Simulation summary

crystal, symmetry, method, result
Ni8GeP2, Immm, DFT (r2SCAN), unit cell volume (22 atoms) 240.2 Å³
MoSI, "C2/m, #12", r²SCAN+rVV10, unit cell volume (Z = 12) 1134 Å³
SrRh2As2, I4/mmm, vdW-DF3-opt1, unit cell volume 195.7 Å³; number of formula units Z 2
TiZrHf2O8, "Amm2, #38", PET-OMat-S (machine-learned potential), unit cell volume 266.4 Å³; number of formula units Z 2
AlGaO3, "R32, #155", DFT (r2SCAN), "unit cell volume (hexagonal axes, 30 atoms) 272.1 Å³"
Ga2In3BSb6, "P3m1, #156", DFT (r2SCAN), unit cell volume (12 atoms) 363.3 Å³
Zn2Ca3Li2P4, "C2/m, #12", r²SCAN+rVV10, unit cell volume 432.1 Å³; number of formula units Z 2
LaSc2LuO6, R32, DFT-PBE, unit cell volume (hexagonal axes) 390.4 Å³; number of formula units Z 3
NaCl-type GaP, -, PET-OMAD-S (machine-learned potential), unit cell volume (Z = 4) 131.8 Å³; volume per atom 16.47 Å³
Pb2Mg2SSe3, "P3m1, #156", PET-OMat-S+D3(BJ) (machine-learned potential), unit cell volume 248.2 Å³; number of formula units Z 1
TaLu3O7, "C2221, #20", DFT (r2SCAN), unit cell volume 561.0 Å³; number of atoms in the cell 44
SnHf3H, "Pm-3m, #221", DFT-PBEsol, unit cell volume 84.66 Å³; number of formula units Z 1